Computed values

Task: estimate the r2SCAN meta-GGA result for nitrogen hopping between interstitial positions in SnO2 (stannic oxide) in P42/mnm (rutile, q=+1, unpaired electrons: 2) (remark: If the spin changes on the way, to 0 unpaired electrons, the barrier in r2SCAN could be as low as 1.06 eV; If the spin changes on the way, to 0 unpaired electrons, the barrier in HSE06 could be as low as 1.03 eV).
Answer: [1 -1 0] migration barrier 1.34 eV and upper bound on the 3D migration barrier 1.86 eV

Q: What does r2SCAN meta-GGA give for Fe migration by the interstitial mechanism in Si2N2O (orthorhombic, charge +2, unpaired electrons: 4) (remark: this method missed its lab check)?
A: The [0 0 1] migration barrier is 0.64 eV.

Task: estimate the RPA+ on HSE06's orbitals result for Al migration by the interstitial mechanism in Y2O3 (bixbyite, charge +3) (remark: this method missed its lab check).
Answer: E_mig for diffusion in three dimensions 1.87 eV

Q: What does r2SCAN meta-GGA give for ruthenium hopping between interstitial positions in Al2O3 (aluminum oxide) (θ-phase, q=+1, unpaired electrons: 1) (remark: this method missed its lab check)?
A: The [0 1 0] migration barrier is 0.50 eV.

Task: estimate the HSE06 hybrid DFT result for boron hopping between interstitial positions in Si3N4 (silicon nitride) in P63/m (β-phase, q=-1).
Answer: [0 0 1] migration barrier 0.90 eV

Q: What does HSE06 hybrid DFT give for diffusion of the Cl(S)-V(S) complex in ZnS (zinc sulphide) (zinc-blende, q=+3) (remark: The guest and the vacancy have formal charges of one sign, so they may repel, and be kept together only by the definition; this method missed its lab check)?
A: The E_mig for diffusion in three dimensions is 1.53 eV.

Q: What does HSE06 hybrid DFT give for vanadium hopping between interstitial positions in HfO2 (hafnia) (monoclinic, q=+2, unpaired electrons: 3) (remark: this method missed its lab check)?
A: The [1 0 1] migration barrier is 2.62 eV.

Task: estimate the r2SCAN on a learned potential's paths result for strontium vacancy (V(Sr)) diffusion in Ruddlesden-Popper strontium orthotitanate in I4/mmm (ion charge: 2, path: the easiest).
Answer: diffusion energy barrier 1.81 eV

Q: What does HSE06 hybrid DFT give for copper hopping between interstitial positions in SiO2 (silicon dioxide) (α-quartz, q=+1) (remark: this method missed its lab check)?
A: The [0 0 1] migration barrier is 0.02 eV.

Task: estimate the RPA+ on r2SCAN's orbitals result for Ga migration by the vacancy mechanism in Ga2O3 (β-phase, charge -3) (remark: not checked against measurements).
Answer: migration barrier for a second-nearest-neighbor hop of 3.11 Å 2.44 eV